Simulation summary

- LaAu2ZnGe (space group I-4m2): r2SCAN formation enthalpy -0.62 eV atom⁻¹